1. tetragonal SrAgAlSn2 in I-4m2: r2SCAN meta-GGA energy above hull 68 meV/atom, cohesive energy 3.27 eV/atom, states at Fermi level 0.29 per eV per atom, unenhanced Sommerfeld coefficient 3.40 mJ/(mol K²), density 5.89 g/cm³, formation energy with spin-orbit coupling -0.312 eV/atom
2. V2MoAl in Ama2: r2SCAN meta-GGA energy above hull 45 meV/atom, cohesive energy 4.87 eV/atom, states at Fermi level 0.85 per eV per atom, unenhanced Sommerfeld coefficient 8.04 mJ/(mol K²), density 6.59 g/cm³
3. Au2CuGe in P4/mmm: r2SCAN meta-GGA energy above hull 137 meV/atom, cohesive energy 3.55 eV/atom, states at Fermi level 0.28 per eV per atom, unenhanced Sommerfeld coefficient 2.64 mJ/(mol K²), density 13.55 g/cm³, formation energy with spin-orbit coupling 0.099 eV/atom
4. non-crystalline La0.73Y0.18Ba0.09O1.45: r2SCAN+rVV10 (remark: a learned potential made the glass) vibrational entropy at 300 K 3.26 k_B per atom, zero-point energy 47.3 meV/atom
5. Ca3ReN3 in Cmcm: r2SCAN, harmonic ratio of the lowest phonon gap's upper edge to its lower (1 if there is no gap) by r2SCAN 1.3, zero-point energy by r2SCAN 55.4 meV per atom, vibrational entropy at 298 K by r2SCAN 158.2 J/(mol K)
6. Cs2CdTe2 in Ibam: r2SCAN+rVV10 isochoric heat capacity (50 K) 87.5 J/(mol K), isochoric heat capacity (100 K) 112.0 J/(mol K), isochoric heat capacity (200 K) 121.5 J/(mol K), isochoric heat capacity (298 K) 123.0 J/(mol K), isochoric heat capacity (600 K) 124.5 J/(mol K), isochoric heat capacity (1000 K) 124.5 J/(mol K)
7. cubic ordered Ca0.25Ba0.75 in Fm-3m: DFT (PBEsol) lowest optical phonon at the zone centre (negative if imaginary) 63.30 cm⁻¹, mean linear thermal expansion coefficient at 300 K 18.83 10⁻⁶/K, mean Grüneisen parameter at 300 K 0.728, heat capacity at constant pressure at 300 K 26.13 J/(mol K), entropy at 298.15 K 58.80 J/(mol K)
8. orthorhombic Y5ZrIr6 in Cmmm: r2SCAN meta-GGA energy above hull 25 meV/atom, cohesive energy 6.62 eV/atom, states at Fermi level 0.36 per eV per atom, unenhanced Sommerfeld coefficient 10.2 mJ/(mol K²), density 11.94 g/cm³, formation energy with spin-orbit coupling -0.845 eV/atom
9. tetragonal Ni2RhGa in P4/mmm: r2SCAN meta-GGA energy above hull 69 meV/atom, cohesive energy 4.70 eV/atom, states at Fermi level 0.69 per eV per atom, unenhanced Sommerfeld coefficient 6.52 mJ/(mol K²), density 9.92 g/cm³
10. TiV2CN2 in I4/mmm: PBEsol+DMFT electronic heat capacity coefficient γ 11.784 mJ/(mol K²)
11. tetragonal AgAl5Te8 in P-42m: r2SCAN+rVV10 vibrational entropy (50 K) 98 J/(mol K), vibrational entropy (100 K) 224 J/(mol K), vibrational entropy (200 K) 410 J/(mol K), vibrational entropy (298 K) 536 J/(mol K), vibrational entropy (600 K) 771 J/(mol K), vibrational entropy (1000 K) 948 J/(mol K)
12. rhombohedral MgCr4O8 in R-3m: r2SCAN+U energy above hull 98 meV/atom, states at Fermi level 0.14 per eV per atom, unenhanced Sommerfeld coefficient 4.2 mJ/(mol K²), density 4.17 g/cm³
13. CaAl2O4 in Cmcm: r2SCAN, harmonic ratio of the lowest phonon gap's upper edge to its lower (1 if there is no gap) by r2SCAN 1, zero-point energy by r2SCAN 79.8 meV per atom, vibrational entropy at 298 K by r2SCAN 95.2 J/(mol K); vs lab value: CaAl2O4 (P21/c): standard entropy = 27.25 cal/(mol K) (298 K)
14. PbNiO3 in Pm-3m: PBEsol+DMFT electronic heat capacity coefficient γ 10.545 mJ/(mol K²)
15. orthorhombic Ce2CmN3 in Immm: r2SCAN meta-GGA energy above hull 4 meV/atom, cohesive energy 6.00 eV/atom, states at Fermi level 0.62 per eV per atom, unenhanced Sommerfeld coefficient 1.74 ×10⁻⁴ k_B/K per atom, density 9.70 g/cm³, net moment 0.00 μB per formula unit
16. tetragonal Rh5Ni4 in I4/mmm, (101)-oriented surface, 9.9 Å thick layer: PBEsol+DMFT electronic heat capacity coefficient γ 75.897 mJ/(mol K²)
17. Y3Mn3S8 in R-3m: r2SCAN meta-GGA energy above hull 67 meV/atom, cohesive energy 4.97 eV/atom, states at Fermi level 0.19 per eV per atom, unenhanced Sommerfeld coefficient 6.2 mJ/(mol K²), density 3.54 g/cm³
18. tetragonal TbCrO4 in I41/amd: r2SCAN meta-GGA energy above hull 0.0 meV/atom, states at Fermi level 0.26 per eV per atom, unenhanced Sommerfeld coefficient 3.66 mJ/(mol K²), density 5.74 g/cm³, net moment without 4f moments 1 μB per formula unit
19. orthorhombic Na2LiAlP2 in Cmce: r2SCAN meta-GGA vibrational entropy (50 K) 9.0 J/(mol K), vibrational entropy (100 K) 39.6 J/(mol K), vibrational entropy (200 K) 103.8 J/(mol K), vibrational entropy (298 K) 153.0 J/(mol K), vibrational entropy (600 K) 250.8 J/(mol K), vibrational entropy (1000 K) 325.2 J/(mol K)
20. tetragonal NbPd2Ag in P4/mmm: r2SCAN meta-GGA energy above hull 86 meV/atom, cohesive energy 4.62 eV/atom, states at Fermi level 0.56 per eV per atom, unenhanced Sommerfeld coefficient 5.32 mJ/(mol K²), density 10.64 g/cm³
21. orthorhombic LaNiB3O7 in Cmme: harmonic phonons (r2SCAN+U, with PBEsol+U's Born charges) ratio of the lowest phonon gap's upper edge to its lower (1 if there is no gap) by r2SCAN+U 1, zero-point energy by r2SCAN+U 105.2 meV per atom, vibrational entropy at 298 K by r2SCAN+U 143 J/(mol K), harmonic heat capacity at 298 K by r2SCAN+U 173 J/(mol K)
22. cubic ScMgCuZn in F-43m: r2SCAN meta-GGA energy above hull 5 meV/atom, cohesive energy 3.04 eV/atom, states at Fermi level 0.50 per eV per atom, unenhanced Sommerfeld coefficient 4.72 mJ/(mol K²), density 4.93 g/cm³
23. LiC12 in P6/mmm: r2SCAN+rVV10 energy above hull 0.0 meV/atom, cohesive energy 7.26 eV/atom, states at Fermi level 0.13 per eV per atom, unenhanced Sommerfeld coefficient 3.9 mJ/(mol K²), density 2.28 g/cm³; vs lab value: Sommerfeld coefficient = 5.27 mJ/(mol K²) (low-temperature specific heat)
24. rhombohedral Al2Ni3In in R-3m: PBEsol+DMFT electronic heat capacity coefficient γ 10.014 mJ/(mol K²)